cotunnite-type SrH2 [Pnma] was studied in optB86b-vdW, where its net magnetic moment equals 0.00 μB per formula unit.
Within r2SCAN, tetragonal K7CuF9 [P4/mmm] is found to have a net magnetic moment of 0.00 μB per formula unit.
Within r2SCAN+rVV10, orthorhombic BaGe2O5 [Cmce] is found to have a net magnetic moment of 0.00 μB per formula unit.
Within r2SCAN, RhIrAl2 [Fm-3m] is found to have a net magnetic moment of 0.00 μB per formula unit.
Within r2SCAN, tetragonal Mg2Au2Al [I4mm] is found to have a net magnetic moment of 0.00 μB per formula unit.
hexagonal Hf6CrSi2 [P-62m] was studied in r2SCAN, where its net magnetic moment equals 0.00 μB per formula unit.
Within optB88-vdW, rhombohedral Lu6IrO12 [R-3] (remark: other calculations of this phase find no net moment) is found to have a net magnetic moment of 3.00 μB per formula unit.
Within r2SCAN, orthorhombic Ti3Si [Pnma] is found to have a net magnetic moment of 0.00 μB per formula unit.
triclinic (P3N3Cl6)(Cl2) [P1] was studied in r2SCAN+D4, where its net magnetic moment equals 0.00 μB per formula unit.
RbMgCoF6 [Imma] was studied in r2SCAN, where its net magnetic moment equals 0.00 μB per formula unit.
Within r2SCAN, orthorhombic MnP3 [Pnma] is found to have a net magnetic moment of 0.00 μB per formula unit.
Within PBE, tetragonal TiVO4 [I-4m2] is found to have a net magnetic moment of 0.99 μB per formula unit.
Within PBE, tetragonal MnP2O6 [I4_122] is found to have a net magnetic moment of 0.00 μB per formula unit.
Ba2CdB6O12 [R-3] was studied in r2SCAN, where its net magnetic moment equals 0.00 μB per formula unit.
Tl2PbCdSe4 [I222] was studied in r2SCAN+rVV10, where its net magnetic moment equals 0.00 μB per formula unit.
rhombohedral Y3MnNi5 [R-3] was studied in PBE, where its net magnetic moment equals 0.00 μB per formula unit.
Within r2SCAN+rVV10, tetragonal CsNi2Te2 [I4/mmm] (remark: the magnetic order is undecided) is found to have a net magnetic moment of 1.54 μB per formula unit.
cubic TaPdIn [F-43m] was studied in r2SCAN, where its net magnetic moment equals 0.00 μB per formula unit.
CrNbS5 [P21/m] was studied in r2SCAN+rVV10, where its net magnetic moment equals 2.67 μB per formula unit.
Within r2SCAN, orthorhombic Nb2BeSi [Amm2] is found to have a net magnetic moment of 0.00 μB per formula unit.
Within r2SCAN, hexagonal NbFeSn [P-62m] (remark: the magnetic order is undecided) is found to have a net magnetic moment of 0.43 μB per formula unit.
tetragonal BaVSe4 [P4/nbm] was studied in r2SCAN (remark: the magnetic order is undecided), where its net magnetic moment equals 0.53 μB per formula unit.
trigonal ScGeS3 [P-31m] was studied in r2SCAN+rVV10, where its net magnetic moment equals 0.00 μB per formula unit.
cubic ScIn3O6 [Ia-3] was studied in r2SCAN, where its net magnetic moment equals 0.00 μB per formula unit.
Within r2SCAN, Mn2Pb [Cmcm] is found to have a net magnetic moment of 0.00 μB per formula unit.
Within r2SCAN+U, triclinic LiNiFe2F7 [P-1] is found to have a net magnetic moment of 6.00 μB per formula unit.
GaRhSb2O8 [Imm2] was studied in r2SCANh, where its net magnetic moment equals 0.00 μB per formula unit.
trigonal Mn2N3 [P-3m1] was studied in r2SCAN, where its net magnetic moment equals 0.00 μB per formula unit.
Within HSE06, monoclinic Bi2Be2O5 [C2/c] is found to have a net magnetic moment of 0.00 μB per formula unit.
Within r2SCAN, DyPdIn [P-62m] (remark: 4f moments left out) is found to have a net magnetic moment of 0.00 μB per formula unit.
Within r2SCAN+U, LiCoAlF6 [P42nm] is found to have a net magnetic moment of 0.00 μB per formula unit.
rhombohedral La2FeScO6 [R-3] was studied in r2SCANh (remark: not the ground state), where its net magnetic moment equals 5.0 μB per formula unit.